Calculated properties

r²SCAN+rVV10 run on K2C6O4Br2·2H2O (space group P21/c, monoclinic) finished: electric field gradient (EFG) V_zz at potassium nuclei = 1.54 ×10²¹ V/m², K quadrupolar asymmetry parameter η_Q = 0.67, magnitude of the K quadrupole coupling constant = 2.24 MHz, frequency of the uppermost K NQR line = 1.20 MHz, electric field gradient (EFG) V_zz at bromine nuclei = 73.9 ×10²¹ V/m², Br quadrupolar asymmetry parameter η_Q = 0.06
r²SCAN + SOC run on In2AlSb3 (space group I-4m2, tetragonal), conduction electrons (remark: The undoped crystal's own electrons and holes change the coefficient by 10 μV/K or more up to 10¹⁸ per cm³ at 900 K, and the second set's often at heavier doping and lower temperature too. Those values hang on the gap, and on giving electrons and holes the same relaxation time. r2SCAN usually makes a gap too narrow. HSE06 gives these bands a gap of 0.70 eV) finished: maximum S²σ/τ at 300 K = 13 ×10¹⁰ W/(m K² s), maximum S²σ/τ at 600 K = 33 ×10¹⁰ W/(m K² s), maximum S²σ/τ at 900 K = 62 ×10¹⁰ W/(m K² s)
r²SCAN run on MoSi2-type Ti2Zn (space group I4/mmm) finished: percentage change in lattice constant a for a volume change of 1% = 0.33, relative change in cell parameter c (%) for a relative volume change of 1% = 0.34
r²SCAN+rVV10 run on C3H10CdNO7P (space group Cc) finished: elastic modulus c11 = 47.7 GPa, elastic modulus c12 = 23.0 GPa, elastic modulus c13 = 24.8 GPa, elastic modulus c22 = 61.0 GPa, elastic modulus c23 = 33.9 GPa, elastic modulus c33 = 72.4 GPa
r²SCAN+U run on Rb4BaMn3F12 (space group Im-3m, cubic) finished: first-neighbor distance r(Mn–F) = 2.00 Å, first-neighbor distance r(Ba–F) = 2.44 Å, first-neighbor distance r(Rb–F) = 3.14 Å
r²SCAN+rVV10 run on NiO (space group Fm-3m, cubic) (remark: doubtful) finished: magnetic moment per atom = 1.00 μB per atom
r²SCAN+rVV10 with HSE06 band edges run on RbTi2Br9 (space group P2/c, monoclinic), Ta substitutional on Ti (Ta_Ti) finished: emission linewidth at 300 K for hole capture by the 0 charge state = 0.38 eV
r²SCAN+U shifted to the HSE06 gap run on Sr5MnFe4O10 (space group Fmmm, orthorhombic) finished: computed blueshift of the absorption onset from the bandgap = 0.74 eV, direct-transition absorption onset at α = 10 × 10⁴ cm⁻¹ = 1.72 eV, direct optical absorption coefficient α at λ = 589 nm = 2.5 per μm, ideal PCE at 0.5 μm absorber thickness (direct transitions only) = 13.0 %
r²SCAN with HSE06 band edges run on Cu2SiSe3 (space group Cc, monoclinic), Ni substitutional on Cu (Ni_Cu), Wyckoff position 4a (0.01, 0.25, 0.5) finished: zero-phonon line for electron capture in charge state +1 = 0.84 eV, lattice relaxation energy for electron capture by the +1 charge state = 0.10 eV, emission maximum assuming radiative electron capture by a center of charge +1 = 0.75 eV, PL band width W(300 K) for electron capture by the +1 state = 0.17 eV
r²SCAN+rVV10 run on Ba2Zn3Bi4 (space group Cmce, orthorhombic) finished: average volume per atom = 28.8 Å³ per atom
r²SCAN with HSE06 band edges run on CaCN2 (space group R-3m), O on N's site (remark: further charges may be stable) finished: ZPL energy for hole capture by the 0 charge state = 2.96 eV, classical activation energy for non-radiative capture of a hole by the defect with charge 0 = 0.02 eV
HSE06 run on PbMg2Se2Te (space group Immm, orthorhombic), +2.25% uniaxial deformation along [001] finished: average volume per atom = 26.0 Å³ per atom
LDA run on MgY2Te4 (space group R-3m) finished: lowest zone-center optical phonon frequency (negative if imaginary) = 35.73 cm-1
r²SCAN run on La6Si2Bi (space group Immm) finished: mean Bader atomic volume of lanthanum = 29.9 Å³, mean Bader atomic volume of silicon = 28.8 Å³, mean Bader atomic volume of bismuth = 45.4 Å³
r²SCAN+rVV10 run on Rb3Ge2Cl7 (space group I4/mmm, tetragonal) finished: effective mass of electrons = 0.30 mₑ
r²SCAN run on AgAu3Sn (space group C2/c, monoclinic) finished: computed bandgap energy = 0.00 eV
r²SCAN run on Ge3Si (space group P-4m2) finished: specific heat (300 K) = 0.363 J/(g K)
r²SCAN run on AgZn2AlSe4 (space group I-42m), (110) surface, ending in Se over 2 Zn, from the bulk band edges finished: E_vac − E_VBM = 6.02 eV
r²SCAN run on La3TaO7 (space group Cmmm, orthorhombic) finished: elastic modulus c44 = 97.3 GPa, elastic modulus c55 = 70.0 GPa, elastic modulus c66 = 58.2 GPa
r²SCAN+rVV10 run on Rb2KRhCl6 (space group P-3m1, trigonal) finished: convex hull distance ΔE_hull = 28 meV atom⁻¹, cohesive energy E_c = 3.39 eV per atom, mass per unit volume = 2.78 g/cm^3
HSE06 run on IrAsP (space group P21/c, monoclinic) finished: computed bandgap energy = 1.33 eV
PBEsol+SOC run on Mn5Pt (space group Cmmm, orthorhombic) (remark: doubtful: the run may have ended in a false, metastable or unconverged electronic or spin state) finished: magnetic moment per atom = 0.36 μB per atom
HSE06 + SOC run on interface of GaAs1−xPx (x = 0.375) with Si1−xGex (x = 0.90625) (substrate: Ge(110)) finished: valence band offset E_v(first layer) − E_v(second layer) = -0.649 eV, computed band gap of the first layer = 1.552 eV, computed band gap of the second layer = 0.749 eV
r²SCAN run on KErP4O12 (space group P21) finished: effective mass of electrons = 0.53 mₑ
r²SCAN run on quartz-type GeO2, Al–Y complex (Al_Ge–Y_Ge) (remark: Al_Ge–Y_Ge can rearrange into a lower defect; Y_Ge can rearrange into a lower defect) finished: complex binding energy (energy cost of separating the pair) for Al_Ge⁰ + Y_Ge⁰ ⇌ (Al_Ge-Y_Ge)⁰ = 1.32 eV, complex binding energy (energy cost of separating the pair) for Al_Ge⁻¹ + Y_Ge⁰ ⇌ (Al_Ge-Y_Ge)⁻¹ = 0.37 eV, complex binding energy (energy cost of separating the pair) for Al_Ge⁻¹ + Y_Ge⁻¹ ⇌ (Al_Ge-Y_Ge)⁻² = -0.80 eV
r²SCAN+rVV10 run on melt-quenched amorphous Hf0.5La0.39Si0.11O0.775N0.687 (remark: a learned potential made the glass) finished: dens. = 7.64 g/cm^3
r²SCAN run on Mo3IrB3 (space group Cmcm, orthorhombic) finished: real part of the dielectric function at 633 nm = -5.2, ε″(633 nm) = 30
r²SCAN run on MnPtZn2 (space group Pmmn, orthorhombic) finished: magnetic moment per atom = 0.00 μB per atom
r²SCAN+rVV10 run on C8H16N2O4 (space group P21, monoclinic) finished: convex hull distance ΔE_hull = 114 meV atom⁻¹, cohesive energy E_c = 4.44 eV per atom, mass per unit volume = 1.35 g/cm^3
r²SCAN run on PbBi2CdO6 (space group R3), at 300 K finished: third-order anharmonic force in classically sampled thermal configurations as a percent of the harmonic force = 17, four-phonon scattering as a percentage of all scattering of heat-carrying phonons = 10, off-diagonal contribution to lattice thermal conductivity in percent = 16
HSE06 run on Ca4AuCu (space group I422, tetragonal) finished: lowest zone-center optical phonon frequency (negative if imaginary) = -33.59 cm-1
vdW-DF2 run on Na3Sr2CaSb2Bi (space group Amm2, orthorhombic), (010) surface, 20.9 Å thick film finished: computed bandgap energy = 0.31 eV